| formula | space group | method | unit cell volume [Å³] | number of formula units Z |
|---|---|---|---|---|
| Si₄Ti₃Zr | #6 | PBE | 125.5 | 1 |